DFT results

crystal; symmetry; theory; remark; result
ordered Sr₀.₂₅Ca₀.₇₅O; Pm-3m; r²SCAN; -; "volume of the unit cell 117.7 Å³; number of atoms in the cell 8"
Au2S; Pn-3m; GGA-PBE; -; volume of the unit cell (6 atoms) 151.9 Å³
SnSiO₄; I4₁/a; rigid-ion Morse (force field); -; "volume of the unit cell 243.5 Å³; number of formula units Z 4"
Sr₃CaCu; P2₁/m; r²SCAN; -; "volume of the unit cell 435.4 Å³; number of atoms in the cell 10"
ordered Sc₀.₈In₀.₂N; Immm; GGA-PBE; -; volume of the unit cell (20 atoms) 235.0 Å³
aragonite-type BaCO₃; -; r²SCAN; -; "volume of the unit cell 309.6 Å³; number of atoms in the cell 20"
Na₃PuS₄; P2/c; r²SCAN; -; "volume of the unit cell 362.6 Å³; number of formula units Z 2"
BaPb2As2; P-3m1; PET-MAD-S 1.6 (machine-learned potential); -; volume of the unit cell (Z = 1) 163.9 Å³
CsAg3Se2; C2/m; r²SCAN; -; "volume of the unit cell (24 atoms) 634.8 Å³; volume per atom 26.45 Å³"
PbCd₃Zn₂Se₆; Cm; HSE; -; volume of the unit cell (24 atoms) 658.8 Å³
InTe; C2/m; PET-OMat-S+D3(BJ) (machine-learned potential); -; "volume of the unit cell 243.8 Å³; number of formula units Z 4; volume per atom 30.47 Å³"
TiRuAuSn; I-4m2; GGA-PBEsol; -; "volume of the unit cell (Z = 2) 130.0 Å³; volume per atom 16.25 Å³"
Ag₂GaAl₂; P-3m1; r²SCAN; -; volume of the unit cell (5 atoms) 83.45 Å³
half-Heusler NbCoSn; -; r²SCAN; -; "volume of the unit cell 208.6 Å³; number of formula units Z 4"
Ba₃Lu₂Se₆; I4/mmm; GGA-PBEsol; -; "volume of the unit cell 700.8 Å³; number of formula units Z 2; volume per atom 31.85 Å³"
LaAg5; F-43m; r2SCAN+SOC; -; volume of the unit cell (24 atoms) 490.5 Å³
MnPtNi₂; R-3m; GGA-PBEsol; not the ground state; volume of the unit cell (hexagonal axes, 12 atoms) 147.2 Å³
Y3C2; P-3m1; vdW-DF3-opt2; -; "volume of the unit cell (5 atoms) 102.4 Å³; volume per atom 20.48 Å³"
Ac2ZnO4; P42/ncm; HSE; -; "volume of the unit cell 419.2 Å³; number of formula units Z 4; volume per atom 14.97 Å³"
InGaS2; Ima2; PET-MAD-S 1.6 (machine-learned potential); -; "volume of the unit cell 389.8 Å³; number of atoms in the cell 16"
Ca₂VO₄; Pbca; r2SCAN+U; -; "volume of the unit cell (28 atoms) 339.1 Å³; volume per atom 12.11 Å³"
ordered Sn₀.₁₂₅Si₀.₈₇₅; P-4m2; SCAN; -; "volume of the unit cell (8 atoms) 172.3 Å³; volume per atom 21.54 Å³"
ScAu₅; P-62m; r²SCAN; -; "volume of the unit cell 107.3 Å³; number of atoms in the cell 6"
ScCl; R-3m; PBE+D3(BJ); -; "volume of the unit cell (hexagonal axes) 273.3 Å³; number of formula units Z 6"